r²SCAN predicts that Co1 Si1 V1 (F-43m, #216) (for T = 600 K) has a cubic forces at classical thermal displacements percent of harmonic of 16, a four phonon percent of heat carrying phonons scattering of 9 and a tunnelling percent of conductivity of 0.00. r²SCAN predicts that Ca1 O3 Se1 (Pnma, #62) (for T = 300 K) has a cubic forces at classical thermal displacements percent of harmonic of 16, a four phonon percent of heat carrying phonons scattering of 6 and a tunnelling percent of conductivity of 7.